DFT results

Ca2SbI (R-3m), on the lattice of Pb2SbI
functional: revTPSS
theoretical bandgap: 1.21 eV

tetragonal Ru2TaIn (P4/mmm)
functional: DFT (r2SCAN)
CIE 1976 lightness: 79
CIE a*: -3
CIELAB b* (+ yellow, − blue): -1
metric chroma C*_ab: 3

rhombohedral ordered W0.5Mo0.5F3 (R-3), absolute temperature 300 K
functional: r2SCAN+U
lattice component of thermal conductivity (κ_l): 6.8 W m⁻¹ K⁻¹
isotopically pure lattice thermal conductivity: 6.8 W m⁻¹ K⁻¹
κ_ph with boundary scattering for 100 nm grains: 5.2 W m⁻¹ K⁻¹
thermal diffusivity due to phonons: 2.8 mm²/s
volumetric heat capacity at constant volume: 2.45 MJ/(m³ K)
anharmonic phonon line width in % of frequency (heat-capacity-weighted average): 3.4

Mg2HgZnS4 (I-42m)
functional: DFT (r2SCAN)
shear modulus μ: 22.1 GPa
Young's modulus E: 59.5 GPa
Poisson ratio (ν): 0.34
calculated density: 4.07 g/cm^3
bulk modulus: 63.3 GPa
A_U: 1.1